r2SCAN gives ScNbNi2Sn2 (space group P-4m2, No. 115) a total spin moment of 0.00 μB per formula unit.

r2SCAN gives BaLaNbO5 (space group P1, No. 1) a net magnetisation per formula unit of 0.00 Bohr magnetons.

r2SCAN predicts that Sr2YMnS5 (space group Cmc21, No. 36) has a net magnetic moment of 0.00 μB per formula unit.

r2SCAN gives cubic Zr2C (space group Fd-3m) a total magnetic moment of 0.00 μB/formula unit.

PBEsol predicts that Gd3ScS (space group Pm-3m, No. 221) (remark: another spin order may be lower) has a magnetic moment of 22.42 μB per formula unit.

r2SCAN gives La3Mg3Ni2Zn (space group P-62m) a magnetic moment of 0.00 μB/formula unit.

HSE06 gives HfNbCrN3 (space group C2/c) (remark: another spin order may be lower) a net moment of 3.13 μB/formula unit.

r2SCAN gives Pd6PH2 (space group P21/m, No. 11) a total spin moment of 0.00 μB/formula unit.